First-principles data

Formula; Symmetry; Case; Theory; Result
Ga3PSb2; I-4m2; at a pressure of 0.5 GPa; HSE06; calculated E_gap 0.90 eV
In4S5; R-3m; -; r²SCAN+rVV10; "minimum ħω_p over polarizations 1.24 eV; median-to-maximum ratio of the plasma frequencies along the three principal axes 1; solar absorptance αs (flat surface) 51 %; visible light transmittance of a film 10 nm thick 87 %; negative of the ratio of the real to the imaginary part of the permittivity at 633 nm 0.00; R at 633 nm 17 %"